DFT results

According to DFT-LDA, MgBr2 (P-3m1) has a conventional cell volume of 74.94 Å³ and a number of formula units Z of 1.